First-principles data

SevenNet-0 (machine-learned potential) run on rhombohedral BiCuTe2 (R-3m) finished: cell volume (hexagonal axes) = 325.2 Å³, number of atoms in the cell = 12, volume per atom = 27.10 Å³
r2SCAN+rVV10 run on tetragonal PbSnTe2 (P4/nmm) finished: cell volume = 264.1 Å³, number of formula units Z = 2
SevenNet-0 (machine-learned potential) run on trirutile CoO6Ta2 finished: volume of the conventional unit cell (Z = 2) = 212.3 Å³, volume per atom = 11.79 Å³
revTPSS run on pyrochlore KO6Os2 finished: volume of the conventional unit cell (Z = 8) = 1048 Å³
HISS run on tetragonal Ni2RhZn3 (P4/mmm) finished: cell volume (Z = 1) = 73.20 Å³, volume per atom = 12.20 Å³
r²SCAN run on hexagonal CaCu5 (P6/mmm) finished: cell volume V (Z = 1) = 88.35 Å³
r²SCAN run on triclinic AuGdNd2O6 (P-1) finished: unit cell volume (Z = 1) = 148.3 Å³, volume per atom = 14.83 Å³
GFN1-xTB (tight binding) run on SnSi3 (P3m1) finished: cell volume V = 96.50 Å³, number of formula units Z = 1, volume per atom = 24.12 Å³
PET-OMAD-S (machine-learned potential) run on orthorhombic Ba2CaNb3O9 (Cmmm) finished: cell volume (30 atoms) = 397.9 Å³
r²SCAN run on rhombohedral Ca2CuPt3 (R-3m) finished: unit-cell volume (hexagonal axes, Z = 3) = 324.4 Å³
GGA-PBE run on monoclinic Al4As2PSb (Pm) finished: unit-cell volume = 195.2 Å³, number of formula units Z = 1
r2SCAN+U run on tetragonal Br6KPbPu (P4_2nm) finished: unit-cell volume = 705.4 Å³, number of atoms in the cell = 18
PBE+D3(BJ) run on rhombohedral CdPbTe2 (R3m) finished: conventional cell volume (hexagonal axes, 12 atoms) = 444.7 Å³
PET-OMat-S (machine-learned potential) run on Cs2KHoCl6 (Fm-3m) finished: volume of the conventional unit cell (Z = 4) = 1446 Å³, volume per atom = 36.16 Å³
BEEF-vdW run on monoclinic Pt3S5Te (Cm) (remark: doubtful: it relaxed to a cell whose proportions differ from the given one's by over 8%) finished: volume of the unit cell (Z = 2) = 405.1 Å³
PBE+U run on GdFeO3-type Br3CsEu finished: unit cell volume = 842.8 Å³, number of atoms in the cell = 20, volume per atom = 42.14 Å³
r²SCAN run on tetragonal CeN2Y (I4_1/amd) finished: unit cell volume = 248.3 Å³, number of formula units Z = 4, volume per atom = 15.52 Å³
r2SCAN+rVV10 run on orthorhombic ordered As2Te1.5S1.5 (Pmc2_1) finished: unit cell volume = 508.6 Å³, number of atoms in the cell = 20
BEEF-vdW run on orthorhombic Ag5Au3V2 (Amm2) finished: unit cell volume = 358.4 Å³, number of atoms in the cell = 20
r2SCAN+rVV10 run on tetragonal BrIORb4 (I4mm) finished: conventional cell volume = 519.8 Å³, number of formula units Z = 2
HSE run on Ba2SrCaS4 (Cmmm) finished: unit cell volume = 470.5 Å³, number of atoms in the cell = 16, volume per atom = 29.41 Å³
r²SCAN run on La5InSe4 (I4/m) finished: cell volume V (Z = 2) = 600.3 Å³
r²SCAN run on CoAsP (Pmn21) finished: unit cell volume (Z = 2) = 84.78 Å³
r²SCAN run on tetragonal AgBO4Pb (I-4) finished: unit cell volume = 195.2 Å³, number of atoms in the cell = 14
r2SCAN+rVV10 run on tetragonal Cu4Lu (I4/m) finished: volume of the unit cell = 139.8 Å³, number of formula units Z = 2, volume per atom = 13.98 Å³
r²SCAN run on monoclinic CrFeN4ScY (C2/m) finished: unit cell volume = 1049 Å³, number of formula units Z = 12
LAK run on cubic Ga3Y (Pm-3m) finished: unit-cell volume (4 atoms) = 81.03 Å³
PET-OMat-S (machine-learned potential) run on rhombohedral AlFe3Ga (R-3m) finished: unit cell volume (hexagonal axes) = 406.0 Å³, number of formula units Z = 6
GGA-PBEsol run on trigonal As2B3GaSb2 (P3m1) finished: conventional cell volume (8 atoms) = 143.5 Å³, volume per atom = 17.94 Å³
GGA-PBEsol run on tetragonal Pt5Rh4 (I4/mmm) finished: unit cell volume (18 atoms) = 258.2 Å³
r²SCAN run on tetragonal Au2Ir4KLu2Sc3 (P4/mmm) finished: volume of the unit cell = 230.6 Å³, number of atoms in the cell = 12, volume per atom = 19.22 Å³
r²SCAN run on monoclinic IrNaTe4 (P2_1/c) finished: volume of the unit cell (12 atoms) = 324.1 Å³